Simulation summary

Calculations on MoPt6Ta [#25] with r²SCAN yield an E above hull of 13 meV/atom, a cohesive energy per atom of 6.50 eV/atom, a density of states at the Fermi energy of 0.51 per eV per atom, a Sommerfeld constant without mass enhancement of 9.68 mJ/(mol K²), a volumetric mass density of 19.52 g/cm3 and a formation enthalpy with spin-orbit coupling of -0.523 eV/atom. Calculations on PdS2Se4Ta2 [#12] with r²SCAN+rVV10 yield an E above hull of 0.0 meV/atom, a cohesive energy per atom of 5.09 eV/atom, a density of states at the Fermi energy of 0.14 per eV per atom, a Sommerfeld constant without mass enhancement of 2.88 mJ/(mol K²), a volumetric mass density of 7.26 g/cm3 and a formation enthalpy with spin-orbit coupling of -0.853 eV/atom.